Calculated properties

Within r²SCAN+rVV10, monoclinic Cu2TiSe3 (space group C2/m) is found to have a cell volume of 458.6 Å³ and a number of formula units Z of 4. HfVTi2O8 (space group Cmm2) was studied in GGA-PBEsol, where its cell volume equals 256.5 Å³ and its number of atoms in the cell equals 24. Within PET-OMat-S (machine-learned potential), Hf4Ru8SnGe3 (space group Pm-3m) is found to have a cell volume (16 atoms) of 250.4 Å³. Within GGA-PBE, Ru2MoGe2Si4 (space group Cm) is found to have a cell volume (Z = 2) of 261.0 Å³. Within r²SCAN, tetragonal KNaTc2O6 (space group P4/mmm) is found to have a cell volume (10 atoms) of 114.8 Å³ and a volume per atom of 11.48 Å³. Within revPBE, orthorhombic FeSnAs (space group Pmn21) is found to have a cell volume of 113.2 Å³ and a number of atoms in the cell of 6. monoclinic Ca4Mn4O11 (space group P21) was studied in r²SCAN+U, where its cell volume equals 423.7 Å³ and its number of formula units Z equals 2. Within GGA-PBEsol, orthorhombic SnGe8Pb3 (space group Pmm2) is found to have a cell volume of 336.3 Å³ and a number of atoms in the cell of 12.